Computed values

With GFN1-xTB (tight binding), we obtain for fluorite TiO2 (space group Fm-3m) a conventional cell volume of 108.6 Å³ and a number of atoms in the cell of 12. With r2SCAN+rVV10, we obtain for Ru4RhNi (space group P3m1) a volume of the conventional unit cell of 78.07 Å³, a number of formula units Z of 1 and a volume per atom of 13.01 Å³. With DFT (r2SCAN), we obtain for N1 Pt1 Ti3 (space group R-3c) a unit cell volume (hexagonal axes) of 408.6 Å³ and a number of atoms in the cell of 30. With DFT (r2SCAN), we obtain for K2CuH3 (space group Cmce) a unit cell volume of 803.0 Å³ and a number of atoms in the cell of 48. Calculations on Hf2 Sn1 (space group I4/mmm) with DFT (r2SCAN) yield a cell volume V of 130.0 Å³, a number of atoms in the cell of 6 and a volume per atom of 21.67 Å³. Calculations on C3 Os1 Sc3 (space group Cmcm) with DFT (r2SCAN) yield a unit-cell volume (28 atoms) of 381.1 Å³. Calculations on Al1 In1 N2 (space group I-42d) with r2SCAN+rVV10 yield a volume of the unit cell (16 atoms) of 202.2 Å³. Calculations on melilite-type Ca2ZnGe2O7 with MACE-MPA-0 (machine-learned potential) yield a unit cell volume (24 atoms) of 339.7 Å³ and a volume per atom of 14.15 Å³. With r2SCAN+rVV10, we obtain for pyrochlore Hg2Ta2O7 a conventional cell volume (Z = 8) of 1143 Å³. With DFT (r2SCAN), we obtain for As2 Be2 Mg1 (space group P-3m1) a cell volume V of 79.45 Å³ and a number of atoms in the cell of 5. Calculations on Cd2 P4 Si1 Sn1 (space group I-42m) with SG4 yield a unit cell volume of 363.9 Å³ and a number of atoms in the cell of 16. With DFT (r2SCAN), we obtain for B1 In1 Li2 S4 (space group I-4) a unit cell volume of 301.1 Å³ and a number of atoms in the cell of 16. Calculations on Ga2 In1 Sn2 (space group P4/mbm) with DFT (r2SCAN) yield a cell volume V of 238.4 Å³ and a number of formula units Z of 2. With DFT (r2SCAN), we obtain for BaAgCuSeS (space group C2/m) a cell volume V of 466.5 Å³ and a number of formula units Z of 4. With hybrid DFT (HSE06), we obtain for L12 Fe3Pt (space group Pm-3m) (remark: doubtful: the run may have ended in a false, metastable or unconverged electronic or spin state) a unit cell volume of 53.99 Å³ and a number of atoms in the cell of 4. Calculations on rubidium thiocyanate (space group Cm) with r2SCAN+rVV10 yield a unit-cell volume (8 atoms) of 184.3 Å³. With PET-OMat-S+D3(BJ) (machine-learned potential), we obtain for WGaSe4 (space group C2/m) a unit cell volume (24 atoms) of 509.2 Å³ and a volume per atom of 21.22 Å³. Calculations on As2 Ni6 P1 (space group P-6) with SevenNet-l3i5 (machine-learned potential) yield a cell volume V of 109.4 Å³ and a number of formula units Z of 1. Calculations on GaAl4P5 (space group I-4) with SevenNet-l3i5 (machine-learned potential) yield a volume of the unit cell of 415.9 Å³ and a number of formula units Z of 2. Calculations on Al2O3 (space group R-3) with SevenNet-l3i5 (machine-learned potential) yield a unit-cell volume (hexagonal axes, 30 atoms) of 276.1 Å³ and a volume per atom of 9.203 Å³. Calculations on Pb4 Sc5 (space group C2/m) with DFT (r2SCAN) yield a volume of the unit cell of 437.6 Å³, a number of atoms in the cell of 18 and a volume per atom of 24.31 Å³. Calculations on Ga2 Mg1 N4 Si1 (space group I-42m) with PET-OMAD-S+D3(BJ) (machine-learned potential) yield a unit cell volume (16 atoms) of 172.7 Å³. With LAK, we obtain for AlBN2 (space group R3m) a volume of the conventional unit cell (hexagonal axes, Z = 6) of 197.9 Å³. With N12, we obtain for Ir1 Pt4 (space group I4/m) a cell volume V of 149.4 Å³ and a number of atoms in the cell of 10. With DFT (PBEsol), we obtain for N2 Nb1 Zr1 (space group P-6m2) a volume of the unit cell (4 atoms) of 44.20 Å³. Calculations on Ge2 Na6 O7 (space group C2) with DFT (r2SCAN) yield a cell volume of 406.5 Å³, a number of atoms in the cell of 30 and a volume per atom of 13.55 Å³. Calculations on H6 Os1 Th1 (space group R-3m) with MACE-MPA-0+D3(BJ) (machine-learned potential) yield a cell volume V (hexagonal axes) of 202.6 Å³, a number of atoms in the cell of 24 and a volume per atom of 8.442 Å³. With GFN1-xTB (tight binding), we obtain for B20 cobalt monosilicide a cell volume V (Z = 4) of 91.88 Å³. Calculations on Cd2 Cu1 O8 P2 (space group P-1) with r2SCAN+U yield a cell volume of 164.2 Å³ and a number of atoms in the cell of 13. With DFT (r2SCAN), we obtain for Co1 F1 S1 (space group P2/m) a cell volume V (6 atoms) of 80.52 Å³ and a volume per atom of 13.42 Å³. Calculations on perovskite neodymium scandate with r2SCAN+rVV10 yield a conventional cell volume (Z = 4) of 257.4 Å³. With DFT (r2SCAN), we obtain for La12 O36 Pu1 W5 (space group P-1) a unit cell volume (54 atoms) of 846.7 Å³.